DFT results

Compound	Symmetry	Functional	Mean first-shell distance at the Ge site [angstrom]
Ge2Te	C2/m, No. 12	GGA-PBEsol	3.325